Simulation summary

[HSE06] dizinc stannate (Cmmm), aluminum substitutional on tin: transition level ε(0/−) measured from the VBM = 0.87 eV, transition level ε(0/−) measured down from the CBM = 1.62 eV
[r²SCAN+rVV10] Li2Sn(OH)6·2H2O (P21/c): bulk modulus B0 = 49 GPa
[r2SCAN] yttrium zirconium copper telluride Y3Zr3CuTe2 (P-62m): magnetisation μ0M = 0.039 T, spin polarization at the Fermi level = -9 %
[r²SCAN-L] niobium vanadium boride Nb3VB4 (Cm): electronic density of states near the Fermi level (within about 0.4 eV) = 0.287 states/eV per atom
[PBEsol] sodium yttrium bismuth telluride Na2YBiTe4 (P2/m): bulk modulus B0 = 31 GPa
[r²SCAN+rVV10] Na-Sr-Mg-Bi compound Na2SrMgBi2 (Pmc21): nearest-neighbour Mg–Bi distance = 2.92 Å, nearest-neighbour Na–Bi distance = 3.12 Å, nearest-neighbour Sr–Bi distance = 3.34 Å
[r2SCAN] Rh-Co compound RhCo (P4mm), (110) surface, 7.4 Å thin film: net spin moment = 1.47 μB per atom
[Meep, on PBEsol] yttrium palladium silicide YPd2Si2 (I4/mmm), gap: HSE06, wavelength: 248, period: 100, width: 30, height: 150: WGP ER (λ = 248 nm) = 31.9 dB, wire-grid polarizer transmittance at 248 nm = 44 %